Computed values

C22H24N4O4Zn [P-1], S atom occupying an O lattice site (S_O), Wyckoff site 2i, x = 0.16, y = 0.16, z = 0.03
functional: r²SCAN+rVV10 with HSE06 band edges
unpaired electrons (charge +1): 1
unpaired electrons (charge 0): 0.00

Ag3SiP7 [P2_1/m]
functional: r²SCAN shifted to the HSE06 gap
refractive index at long wavelengths: 3.69
electronic permittivity: 13.6
refractive index at 589 nm: 4.75
birefringence at long wavelengths: 0.281
birefringence at 589 nm: 0.836
onset of direct absorption at 1 per μm: 1.43 eV

BaIn2BiSb [P2_1/m]
functional: r²SCAN+rVV10
energy of formation: -0.60 eV/atom

GaOF [Pmmn]
functional: r²SCAN+rVV10
density: 5.45 g/cm³
energy above competing phases: 62 meV/atom
cohesive energy: 4.65 eV/atom